[MACE-MPA-0 (machine-learned potential)] Ba₄O₃ in P4̄3m, cubic, (111) biaxial strain, ε = +3.6%: lowest optical phonon at the zone centre (negative if imaginary) = 68.02 cm⁻¹
[r2SCAN+rVV10] amorphous 33.3Bi₂O₃·48PbO·18.7ZrO₂ (remark: a learned potential made the glass; the cells have voids): density = 7.72 g/cm³
[HSE] low quartz (SiO₂), Hᵢ-As_Si (remark: As_Si–H_i(+2) is lower with its parts further apart): transition level above valence band (+2/0) = 2.05 eV, transition level below conduction band (+2/0) = 5.74 eV
[r2SCAN+rVV10] Yb₂Se₃ in Fddd, orthorhombic: interband ε2 (0.5 eV) = 28, interband ε2 (0.75 eV) = 16, interband ε2 (1 eV) = 9.4, interband ε2 (1.25 eV) = 5.3, interband ε2 (1.5 eV) = 3.2
[r²SCAN] Sc₂Pd₃ in Cmcm, orthorhombic: reflectance (450 nm) = 33 %, reflectance (550 nm) = 38 %, reflectance (633 nm) = 42 %, reflectance (650 nm) = 43 %
[r²SCAN] amorphous 78SiO₂·12.2P₂O₅·5.5B₂O₃·4.3Al₂O₃ (remark: a learned potential made the glass): static dielectric constant = 4.178
[r2SCAN+rVV10] Na₈Sb₂Po in Immm, orthorhombic: field gradient Vzz (Sb) = -5.13 ×10²¹ V/m², field gradient's asymmetry (Sb) = 0.37, quadrupole coupling size (Sb) = 67.3 MHz, highest NQR line (Sb) = 19.7 MHz, field gradient Vzz (Po) = 16.4 ×10²¹ V/m², field gradient's asymmetry (Po) = 0.41
[r²SCAN] ordered HfCoIrIn₀.₅Ga₀.₅ in P4̄m2, tetragonal (remark: metallic, and in good metals electrons carry most of the heat): bulk over shear modulus = 2.41, longitudinal sound speed = 4.60 km/s, transverse sound speed = 2.38 km/s, mean sound speed = 2.66 km/s, Debye temperature = 318 K, minimum lattice thermal conductivity = 0.84 W/(m K)
[HSE] BeZn3SSe3 in P3m1: calculated smallest direct gap = 2.951 eV
[r2SCAN+rVV10] ordered Rb₂Te₀.₈S₀.₂ in I4/m, tetragonal: energy above hull = 15 meV/atom, cohesive energy = 2.62 eV/atom, density = 3.23 g/cm³, formation energy with spin-orbit coupling = -1.185 eV/atom
[r²SCAN] LuCd₂ in P6/mmm, hexagonal: nearest neighbours (Cd–Cd) = 2.82 Å, nearest neighbours (Lu–Cd) = 3.28 Å
[r2SCAN+rVV10] cubic VN (100)/hexagonal MgB₂ (101̄1) interface: work of separation = 1.70 J/m², shortest distance across = 1.56 Å, contact potential = 0.18 eV
[PET-MAD-S 1.6 (machine-learned potential)] InPbI₂Br in Cm, monoclinic: lowest optical phonon at the zone centre (negative if imaginary) = 13.77 cm⁻¹
[r2SCAN+rVV10] MoTaSeTe3 in P3m1: net magnetic moment = 0.14 μB per atom
[r2SCAN+SOC] YZnAsO in P4/nmm, tetragonal: undoped Seebeck coefficient (900 K) = 180 μV/K
[PET-MAD-S 1.6 (machine-learned potential)] ZnGa₂S₂TeSe in P1, triclinic, uniaxial [001] strain of -0.8%: volume = 24.1 Å³ per atom